formula & space group & functional & total magnetic moment [μB per formula unit] \\
\hline
AlGa$_3$Li$_2$As$_2$Te$_4$ & Cm & DFT (r2SCAN) & 0.00 \\
Fe$_{12}$Ca$_2$As$_7$ & Pm & DFT (r2SCAN) & 0.00 \\